Simulation summary

Q: What does r2SCAN meta-GGA give for intermetallic Hf3Ru4Ga in Pmmm, no. 47?
A: The real part of the dielectric function at 633 nm is 11 and the imaginary part of the dielectric function at 633 nm is 18.

Task: estimate the r2SCAN meta-GGA result for LaNi2Si2 in P4/nmm.
Answer: real part of the dielectric function at 633 nm 0.08 and imaginary part of the dielectric function at 633 nm 13

Q: What does r2SCAN meta-GGA give for YCo4Ga in F-43m?
A: The real part of the dielectric function at 633 nm is 2.9 and the imaginary part of the dielectric function at 633 nm is 24.

Q: What does r2SCAN meta-GGA give for intermetallic SrCaAg2 in P4/mmm, no. 123?
A: The real part of the dielectric function at 633 nm is -1.6 and the imaginary part of the dielectric function at 633 nm is 8.8.

Task: estimate the r2SCAN meta-GGA result for Ni2PtZn in I4/mmm.
Answer: real part of the dielectric function at 633 nm -13 and imaginary part of the dielectric function at 633 nm 23

Task: estimate the r2SCAN meta-GGA result for intermetallic Nb3Rh2Ir in P4/mmm, no. 123.
Answer: real part of the dielectric function at 633 nm 6.2 and imaginary part of the dielectric function at 633 nm 32

Task: estimate the r2SCAN meta-GGA result for Na6BaHg2 in P4/mmm.
Answer: real part of the dielectric function at 633 nm -11 and imaginary part of the dielectric function at 633 nm 2.6

Q: What does r2SCAN meta-GGA give for Ti2AgN (titanium silver nitride) in Cmcm, no. 63?
A: The real part of the dielectric function at 633 nm is -2.4 and the imaginary part of the dielectric function at 633 nm is 19.